At the AFQMC on cohesion (with the RPA's size correction) level, chalcopyrite ZnSiP2 [I-42d] shows an atomisation energy per atom calculated with AFQMC of 3.68 eV per atom and a fraction of the cohesive energy due to electron correlation of 48 %.
At the AFQMC on cohesion (with the RPA's size correction) level, As2Ga2O7Sr [R32] shows an atomisation energy per atom calculated with AFQMC of 4.77 eV per atom and a fraction of the cohesive energy due to electron correlation of 42 %.
According to AFQMC on cohesion (with the RPA's size correction), In2N4SiZn [I-42m] has an atomisation energy per atom calculated with AFQMC of 4.322 eV per atom and a fraction of the cohesive energy due to electron correlation of 49 %.
According to AFQMC on cohesion (with the RPA's size correction), calcite-type AlBO3 [R-3c] has an atomisation energy per atom calculated with AFQMC of 6.60 eV per atom and a fraction of the cohesive energy due to electron correlation of 28 %.
According to AFQMC on cohesion (with the RPA's size correction), hexagonal Li3P [P6_3/mmc] has an atomisation energy per atom calculated with AFQMC of 2.918 eV per atom and a fraction of the cohesive energy due to electron correlation of 39 %.